Calculated properties

Formula, Symmetry, Method, Result
N4Nb3Ta, C2/m, PET-OMat-S (machine-learned potential), volume of the conventional unit cell 348.3 Å³; number of formula units Z 4
Au2CaIn, P4/mmm, GAM, cell volume V 94.54 Å³; number of atoms in the cell 4
IPZn2, P3m1, PBE+D3(BJ), unit-cell volume 100.8 Å³; number of atoms in the cell 4; volume per atom 25.19 Å³
C5H4N2O2, P2_1/m, rVV10, conventional cell volume 250.0 Å³; number of atoms in the cell 26
HfPd2Zr, Cmmm, PET-MAD-S 1.6 (machine-learned potential), conventional cell volume 148.4 Å³; number of formula units Z 2
In6WO12, R-3, DFT (PBEsol), cell volume V (hexagonal axes) 702.2 Å³; number of formula units Z 3
Mn3FeSb4, P63/mmc, DFT (r2SCAN), unit cell volume (Z = 2) 334.4 Å³
PtSi, Pmmn, DFT (PBEsol), unit cell volume (4 atoms) 57.30 Å³